Calculated properties

We ran r²SCAN+rVV10 on amorphous germanium-antimony-tellurium-selenium (20 at.% Ge, 29 at.% Sb, 44 at.% Te and 7 at.% Se) (remark: a learned potential made the glass) and found that its dens. is 5.73 g/cm³.

When Ca2MgScS4 (space group P2/m) is calculated with DFT-r2SCAN, the volume is 20 Å³/atom.

We ran r²SCAN+rVV10 on Rh2Te2IBr (space group Cm) (at 600 K) and found that its median speed of heat-carrying phonons along the lowest-κ direction is 0.62 km/s and its median heat-carrier lifetime in the least thermally conductive direction is 14 ps.

When Ca5PtAu2 (space group Pbam) is calculated with DFT-r2SCAN, the average QTAIM charge of Ca is 1.31 e, the average QTAIM charge of Pt is -2.49 e and the average QTAIM charge of Au is -2.04 e.